HSEsol gives Cu2ZnHfTe4 (space group P-42m) a total spin moment of 0.00 μB/formula unit.
r²SCAN predicts that CuIr2Sr2 (space group Immm) has a net moment per formula unit of 0.00 μB.
r2SCAN+rVV10 predicts that Ca3Te2S (space group C2/c) has a total spin moment of 0.00 μB per formula unit.
r²SCAN predicts that Co2InAsO6 (space group R3) has a magnetic moment of 0.02 μB per formula unit.
r²SCAN gives Ga2MnS4 (space group I-4) a net moment of 0.00 μB per formula unit.
LDA predicts that Fe2Mn (space group C2/m) has a net magnetic moment per formula unit of 0.00 μB.
r²SCAN gives GeF2 (space group P2_12_12_1) a net magnetic moment per formula unit of 0.00 μB.
r²SCAN gives Th5Si6 (space group Cmmm) a total spin moment per formula unit of 0.00 μB.
optB86b-vdW+SOC predicts that Fe2NpSi2 (space group I4/mmm) (remark: other calculations of this phase find no net moment) has a total magnetic moment of 2.08 μB per formula unit.
r2SCAN+rVV10 gives ZnSb2 (space group I4122) a net moment of 0.00 μB/formula unit.
PBE predicts that FeLuB3C (space group Pbam) has a total spin moment per formula unit of 0.00 μB.
r²SCAN predicts that cubic Ag2O (space group Pn-3m) has a total spin moment per formula unit of 0.00 μB.
r²SCAN predicts that Nb2FeB2 (space group Pbam) has a magnetic moment of 0.00 μB per formula unit.
r2SCAN+rVV10 gives Sr2Zn2SbAs3 (space group Imm2) a net moment of 0.00 μB per formula unit.
r²SCAN gives SnCoFeV (space group F-43m) a net magnetic moment of 2.11 μB per formula unit.
r2SCAN+U+rVV10 gives CrFeBr4 (space group P2_1/c) a magnetic moment per formula unit of 0.00 μB.
r²SCAN predicts that InCu3La3 (space group Cmcm) has a magnetic moment per formula unit of 0.00 μB.
r²SCAN predicts that ScTh2Si6 (space group P6/mmm) has a net magnetic moment of 0.00 μB per formula unit.
r²SCAN gives KPbTiTaO6 (space group P4/mmm) a net magnetic moment of 0.00 μB per formula unit.
HSE06 gives AlMn (space group Pm-3m) (remark: another spin order may be lower) a total spin moment of 3.68 μB per formula unit.
r²SCAN gives Ga2CaO4 (space group Pna2_1) a magnetic moment of 0.00 μB/formula unit.
r²SCAN predicts that Be6SiC4 (space group P-4m2) has a total spin moment of 0.00 μB per formula unit.
r²SCAN gives Sn3Be8PdSi4As16 (space group I-4) a total spin moment per formula unit of 0.00 μB.
r²SCAN predicts that Pd2Ca3AsP2 (space group Cmcm) has a magnetic moment per formula unit of 0.00 μB.